| Compound | Space group | Method | Cell volume V (Z = 4) [Å³] |
|---|---|---|---|
| Ca6CSb2O | Fm-3m | r2SCAN | 932.0 |